Computed values

crystal  space group  system  method  remark  calculated bandgap [eV]  experimental value
Sb2Se2Te  R-3m  -2% uniaxial strain along [11-20]  rVV10  doubtful: the gap is so narrow that the bands may be crossed or inverted  0.1  -
tetragonal Pd4Ag3Al  I4/mmm  -  DFT-r2SCAN  -  0.0  -
Li2PtO2  Immm  -  DFT-HSE06  -  3.6  -
rhombohedral CaAu4As2  R-3m  -  DFT-HSE06  -  0.0  -
orthorhombic Sr2NiAgSi6  Amm2  -  rSCAN  -  0.0  -
monoclinic Th3OsTe2  C2/m  -  DFT-HSE06  -  0.0  -
hexagonal Si5C  P-6m2  -2% strain applied along the [1-100] axis  AM05  -  0.0  -
rhombohedral CsPaBr6  R-3m  -  DFT-HSE06  -  3.4  -
Pb3O4  P42/mbc  on the r2SCAN structure  PBE0  -  2.8  band gap 2.14 eV (red lead)
cubic tin(IV) fluoride  I-43m  -  rev-vdW-DF2  doubtful: two programs disagree under rev-vdW-DF2  2.3  -
triclinic C3H12B5NO10  P-1  -  DFT-HSE06  -  8.0  -
tetragonal Ba2Ag3In4Al  P-4m2  -  DFT-r2SCAN  -  0.0  -
hexagonal RaPtO3  P63mc  -  DFT-HSE06  -  3.7  -
rhombohedral Mg3Ga2S6  R3  -  DFT-HSE06  -  3.2  -
monoclinic Na3Fe5O9  C2/c  -  DFT-HSE06  -  3.6  -
orthorhombic Y4Ni3Ge  Pmm2  -  DFT-r2SCAN  -  0.0  -